hybrid DFT (HSE06) run on InGaSb2P4 (space group Amm2) finished: conventional cell volume (16 atoms) = 343.7 Å³
PET-MAD-S 1.6 (machine-learned potential) run on Sc6Te2Se (space group C2/m) finished: conventional cell volume = 411.1 Å³, number of formula units Z = 2
r2SCAN+rVV10 run on ScZr2N3 (space group P63/mmc) finished: conventional cell volume (12 atoms) = 142.9 Å³
r2SCAN+rVV10 run on BiPa2S6 (space group P-1) finished: conventional cell volume = 384.3 Å³, number of atoms in the cell = 18, volume per atom = 21.35 Å³
DFT (r2SCAN) run on CdBi4 (space group P21/c) finished: conventional cell volume (Z = 2) = 365.0 Å³
DFT (r2SCAN) run on Sc5ZrAg4 (space group P4/mmm) finished: conventional cell volume = 206.9 Å³, number of formula units Z = 1
DFT (r2SCAN) run on BaSrZnF6 (space group P-31c) finished: conventional cell volume (18 atoms) = 322.7 Å³
DFT (r2SCAN) run on Lu3SiC (space group Cmcm) finished: conventional cell volume = 398.4 Å³, number of formula units Z = 4, volume per atom = 19.92 Å³